SrCa2MoN4 [Pbca] was studied in r²SCAN + spin-orbit coupling, where its spin splitting of the valence band equals 0.00 meV, its valence-band linear Rashba/Dresselhaus spin-splitting coefficient equals 0.00 eV Å, its spin splitting ΔCB equals 0.00 meV and its conduction band spin splitting parameter αc equals 0.00 eV Å.
AgZnAsS3 [#9] was studied in r²SCAN + spin-orbit coupling, where its spin splitting of the valence band equals 11 meV, its spin splitting ΔCB equals 8 meV and its conduction band spin splitting parameter αc equals 0.13 eV Å.
C9H8BrN3O [#2] was studied in r²SCAN + spin-orbit coupling, where its spin splitting of the valence band equals 0.00 meV, its valence-band linear Rashba/Dresselhaus spin-splitting coefficient equals 0.00 eV Å, its spin splitting ΔCB equals 0.00 meV and its conduction band spin splitting parameter αc equals 0.00 eV Å.
Within r²SCAN + spin-orbit coupling, HgZnSeS [#160] is found to have a spin splitting of the valence band of 11 meV, a valence-band linear Rashba/Dresselhaus spin-splitting coefficient of 0.14 eV Å, a spin splitting ΔCB of 0.00 meV and a conduction band spin splitting parameter αc of 0.23 eV Å.
Within r²SCAN + spin-orbit coupling, K4H2S [#141] is found to have a spin splitting of the valence band of 0.00 meV, a valence-band linear Rashba/Dresselhaus spin-splitting coefficient of 0.00 eV Å, a spin splitting ΔCB of 0.00 meV and a conduction band spin splitting parameter αc of 0.00 eV Å.
Within r²SCAN + spin-orbit coupling, RbSb2(C2O4)F5 [P212121] is found to have a spin splitting of the valence band of 0.00 meV and a spin splitting ΔCB of 0.00 meV.
BaMgGe [#198] was studied in r²SCAN + spin-orbit coupling, where its spin splitting of the valence band equals 8 meV and its spin splitting ΔCB equals 0.00 meV.
C22H10Br2F4 [P-1] was studied in r²SCAN + spin-orbit coupling, where its spin splitting of the valence band equals 0.00 meV, its valence-band linear Rashba/Dresselhaus spin-splitting coefficient equals 0.00 eV Å, its spin splitting ΔCB equals 0.00 meV and its conduction band spin splitting parameter αc equals 0.00 eV Å.
Within r²SCAN + spin-orbit coupling, AgHg3SbO6 [#167] is found to have a spin splitting of the valence band of 0.00 meV, a valence-band linear Rashba/Dresselhaus spin-splitting coefficient of 0.00 eV Å, a spin splitting ΔCB of 0.00 meV and a conduction band spin splitting parameter αc of 0.00 eV Å.
AgIBr4 [#15] was studied in r²SCAN + spin-orbit coupling, where its spin splitting of the valence band equals 0.00 meV, its valence-band linear Rashba/Dresselhaus spin-splitting coefficient equals 0.00 eV Å, its spin splitting ΔCB equals 0.00 meV and its conduction band spin splitting parameter αc equals 0.00 eV Å.
LiRaYS3 [#63] was studied in r²SCAN + spin-orbit coupling, where its spin splitting of the valence band equals 0.00 meV, its valence-band linear Rashba/Dresselhaus spin-splitting coefficient equals 0.00 eV Å, its spin splitting ΔCB equals 0.00 meV and its conduction band spin splitting parameter αc equals 0.00 eV Å.
CrW2TeO12 [P1] was studied in r²SCAN + spin-orbit coupling, where its spin splitting of the valence band equals 0.00 meV, its spin splitting ΔCB equals 38 meV and its conduction band spin splitting parameter αc equals 0.16 eV Å.
Zn2Ni3O8 [#12] was studied in r²SCAN + spin-orbit coupling, where its spin splitting of the valence band equals 0.00 meV, its valence-band linear Rashba/Dresselhaus spin-splitting coefficient equals 0.00 eV Å, its spin splitting ΔCB equals 0.00 meV and its conduction band spin splitting parameter αc equals 0.00 eV Å.
Within r²SCAN + spin-orbit coupling, Cs3YTa2O8 [#164] is found to have a spin splitting of the valence band of 0.00 meV, a valence-band linear Rashba/Dresselhaus spin-splitting coefficient of 0.00 eV Å, a spin splitting ΔCB of 0.00 meV and a conduction band spin splitting parameter αc of 0.00 eV Å.
Within r²SCAN + spin-orbit coupling, F (fluorine) [#64] is found to have a spin splitting of the valence band of 0.00 meV, a valence-band linear Rashba/Dresselhaus spin-splitting coefficient of 0.00 eV Å, a spin splitting ΔCB of 0.00 meV and a conduction band spin splitting parameter αc of 0.00 eV Å.
Within r²SCAN + spin-orbit coupling, C4H9N [#14] is found to have a spin splitting of the valence band of 0.00 meV, a valence-band linear Rashba/Dresselhaus spin-splitting coefficient of 0.00 eV Å, a spin splitting ΔCB of 0.00 meV and a conduction band spin splitting parameter αc of 0.00 eV Å.
Sr4PdTi3O12 [#2] was studied in r²SCAN + spin-orbit coupling, where its spin splitting of the valence band equals 0.00 meV, its valence-band linear Rashba/Dresselhaus spin-splitting coefficient equals 0.00 eV Å, its spin splitting ΔCB equals 0.00 meV and its conduction band spin splitting parameter αc equals 0.00 eV Å.
Within r²SCAN + spin-orbit coupling, K2TeOF4 [#63] is found to have a spin splitting of the valence band of 0.00 meV, a valence-band linear Rashba/Dresselhaus spin-splitting coefficient of 0.00 eV Å, a spin splitting ΔCB of 0.00 meV and a conduction band spin splitting parameter αc of 0.00 eV Å.
NaZnMoO4(OH) [#62] was studied in r²SCAN + spin-orbit coupling, where its spin splitting of the valence band equals 0.00 meV, its valence-band linear Rashba/Dresselhaus spin-splitting coefficient equals 0.00 eV Å, its spin splitting ΔCB equals 0.00 meV and its conduction band spin splitting parameter αc equals 0.00 eV Å.
Bi6TeO12 [#148] was studied in r²SCAN + spin-orbit coupling, where its spin splitting of the valence band equals 0.00 meV, its valence-band linear Rashba/Dresselhaus spin-splitting coefficient equals 0.00 eV Å, its spin splitting ΔCB equals 0.00 meV and its conduction band spin splitting parameter αc equals 0.00 eV Å.
Within r²SCAN + spin-orbit coupling, C10H10N2O7S2Zn2 [#15] is found to have a spin splitting of the valence band of 0.00 meV, a valence-band linear Rashba/Dresselhaus spin-splitting coefficient of 0.00 eV Å, a spin splitting ΔCB of 0.00 meV and a conduction band spin splitting parameter αc of 0.00 eV Å.
tetragonal beta-bismuth oxide was studied in r²SCAN + spin-orbit coupling, where its spin splitting of the valence band equals 8 meV, its valence-band linear Rashba/Dresselhaus spin-splitting coefficient equals 0.13 eV Å, its spin splitting ΔCB equals 11 meV and its conduction band spin splitting parameter αc equals 0.34 eV Å.
Within r²SCAN + spin-orbit coupling, GaBr (gallium(I) bromide) [#12] is found to have a spin splitting of the valence band of 0.00 meV, a valence-band linear Rashba/Dresselhaus spin-splitting coefficient of 0.00 eV Å, a spin splitting ΔCB of 0.00 meV and a conduction band spin splitting parameter αc of 0.00 eV Å.
Bi4O4ICl3 [#99] was studied in r²SCAN + spin-orbit coupling, where its spin splitting of the valence band equals 14 meV, its valence-band linear Rashba/Dresselhaus spin-splitting coefficient equals 0.41 eV Å, its spin splitting ΔCB equals 23 meV and its conduction band spin splitting parameter αc equals 0.47 eV Å.
Within r²SCAN + spin-orbit coupling, thortveitite-type scandium pyrogermanate [#12] is found to have a spin splitting of the valence band of 0.00 meV, a valence-band linear Rashba/Dresselhaus spin-splitting coefficient of 0.00 eV Å, a spin splitting ΔCB of 0.00 meV and a conduction band spin splitting parameter αc of 0.00 eV Å.
Ba2SrRe2N6 [#12] was studied in r²SCAN + spin-orbit coupling, where its spin splitting of the valence band equals 0.00 meV, its valence-band linear Rashba/Dresselhaus spin-splitting coefficient equals 0.00 eV Å, its spin splitting ΔCB equals 0.00 meV and its conduction band spin splitting parameter αc equals 0.00 eV Å.
Sr3AlN3 [#176] was studied in r²SCAN + spin-orbit coupling, where its spin splitting of the valence band equals 0.00 meV, its valence-band linear Rashba/Dresselhaus spin-splitting coefficient equals 0.00 eV Å, its spin splitting ΔCB equals 0.00 meV and its conduction band spin splitting parameter αc equals 0.00 eV Å.
Within r²SCAN + spin-orbit coupling, C5H2F4N2 [P21/c] is found to have a spin splitting of the valence band of 0.00 meV, a valence-band linear Rashba/Dresselhaus spin-splitting coefficient of 0.00 eV Å, a spin splitting ΔCB of 0.00 meV and a conduction band spin splitting parameter αc of 0.00 eV Å.
Within r²SCAN + spin-orbit coupling, Rb3NaAu2P2 [#6] is found to have a spin splitting of the valence band of 0.00 meV, a valence-band linear Rashba/Dresselhaus spin-splitting coefficient of 0.08 eV Å, a spin splitting ΔCB of 8 meV and a conduction band spin splitting parameter αc of 0.47 eV Å.